DFT results

r2SCAN gives GdPdH4 in Cmcm, #63 a unit cell volume of 229.7 Å³ and a number of formula units Z of 4.
PBEsol predicts that 2H-SiC in P63mc, #186 has a conventional cell volume of 41.29 Å³ and a number of atoms in the cell of 4.
HSEsol gives Ti3Sn in Pm-3m a unit cell volume of 69.31 Å³ and a number of atoms in the cell of 4.
WC gives PbSi5N8 in F-43m, #216 a volume of the unit cell of 525.4 Å³, a number of atoms in the cell of 56 and a volume per atom of 9.382 Å³.